Simulation summary

According to PBE0, LaO11Sr2Ta3 (No. 201) has a cell volume V (68 atoms) of 936.4 Å³ and a volume per atom of 13.77 Å³.

At the DFT (PBEsol) level, t-tellurium shows a conventional cell volume of 96.20 Å³, a number of atoms in the cell of 3 and a volume per atom of 32.07 Å³.

According to DFT (PBEsol), InLaTe (No. 129) has a unit cell volume (Z = 2) of 177.7 Å³.

According to DFT-LDA, AlGaO3 (No. 148) has a conventional cell volume (hexagonal axes, 30 atoms) of 267.4 Å³.

At the DFT (r2SCAN) level, RbAg2F7 (C2/c) shows a cell volume V of 660.4 Å³ and a number of atoms in the cell of 40.

According to PET-OMAD-S (machine-learned potential), LiZrNO (Pmmn) has a volume of the unit cell of 86.12 Å³, a number of formula units Z of 2 and a volume per atom of 10.77 Å³.

According to DFT (r2SCAN), BGaNbTa (No. 164) has a unit cell volume of 119.9 Å³ and a number of atoms in the cell of 8.

At the DFT (PBEsol) level, Ni2PtSi2 (No. 127) shows a unit cell volume of 120.0 Å³ and a number of formula units Z of 2.

According to AM05, CFKO3Sr (No. 187) has a unit cell volume of 113.7 Å³ and a number of formula units Z of 1.

At the CHGNet 0.3.0 (machine-learned potential) level, triuranium octaoxide (U3O8) (No. 162) shows a cell volume V (11 atoms) of 151.4 Å³ and a volume per atom of 13.76 Å³.

At the DFT (r2SCAN) level, SrTa2O6 (Cmcm) shows a unit cell volume (Z = 4) of 513.7 Å³.

According to DFT (r2SCAN), LaPb12Rh4 (No. 204) has a conventional cell volume of 920.4 Å³, a number of formula units Z of 2 and a volume per atom of 27.07 Å³.